r2SCAN meta-GGA gives TaVMn$_{4}$Ga$_{2}$ (space group I4/mmm) (remark: doubtful) a N(E) within ~0.2 eV of E$_{F}$ of 0.390 states/eV per atom, a spin polarization around the Fermi energy of 36.71 % and a largest single-site spin moment (m$_{max}$) of 3.109 μB. r2SCAN meta-GGA gives Tm$_{3}$Fe$_{4}$Ge$_{4}$ (space group Immm) a density ρ of 9.01 g/cc. r2SCAN meta-GGA gives ordered Mg$_{0.25}$Hg$_{0.125}$Zn$_{0.625}$Se (space group P3m1) (+3% axial strain in the [11$\bar{2}$0] direction) a volume of 24.6 Å3/atom. r2SCAN meta-GGA gives corundum-type Mg4Ta2O9 (space group P-3c1) (at 300 K) a percentage ratio of third-order to harmonic forces under classical thermal sampling of 15, a 4ph percentage of the scattering rate of heat-carrying modes of 3 and a 100 × κ$_{C}$/(κ$_{P}$ + κ$_{C}$) of 7. r2SCAN meta-GGA gives LiSc$_{2}$MgHg$_{4}$ (space group R$\bar{3}$m) an EFG asymmetry parameter η at the Mg site of 0.00, a magnitude of C$_{Q}$(Mg) of 0.375 MHz and a highest pure quadrupole resonance frequency of magnesium of 0.112 MHz. HSE06 hybrid DFT gives the (100) surface of ZnBeSe$_{2}$ (space group P$\bar{4}$m2) (outermost layer ZnSe, subsurface BeSe, from the bulk band edges) a surface ionization energy of 6.13 eV. r2SCAN+rVV10 predicts that Rb$_{6}$AuI$_{3}$Br$_{2}$ (space group C2/m) has a volume of 44.3 Å3/atom. r2SCAN+rVV10 with HSE06 band edges gives a bilayer with WSe$_{2}$ on top of SnS$_{2}$ (remark: this method failed a lab check: barrier for holes) a VBO (SnS$_{2}$ relative to WSe$_{2}$) of -2.09 eV.